Computed values

r2SCAN meta-GGA predicts that monoclinic Mn4PdS8 (No. 12) (remark: metallic, and in good metals electrons carry most of the heat) has a bulk over shear modulus of 2.08, a longitudinal sound speed of 4.66 km/s, a transverse sound speed of 2.52 km/s, a mean sound speed of 2.81 km/s, a Debye temperature of 320 K and a minimum lattice thermal conductivity of 0.79 W/(m K).
r2SCAN meta-GGA gives cubic NbCoNiZn (No. 216) (remark: metallic, and in good metals electrons carry most of the heat) a bulk over shear modulus of 2.12, a longitudinal sound speed of 5.92 km/s, a transverse sound speed of 3.19 km/s, a mean sound speed of 3.56 km/s, a Debye temperature of 450 K and a minimum lattice thermal conductivity of 1.2 W/(m K).
r2SCAN meta-GGA gives monoclinic Ca2Rh2Si (No. 15) (remark: metallic, and in good metals electrons carry most of the heat) a bulk over shear modulus of 2.62, a longitudinal sound speed of 4.81 km/s, a transverse sound speed of 2.42 km/s, a mean sound speed of 2.71 km/s, a Debye temperature of 297 K and a minimum lattice thermal conductivity of 0.73 W/(m K).
r2SCAN meta-GGA gives rhombohedral LaNi4ZnGa2 (No. 166) (remark: metallic, and in good metals electrons carry most of the heat) a bulk over shear modulus of 3.65, a longitudinal sound speed of 4.47 km/s, a transverse sound speed of 2.00 km/s, a mean sound speed of 2.26 km/s, a Debye temperature of 273 K and a minimum lattice thermal conductivity of 0.78 W/(m K).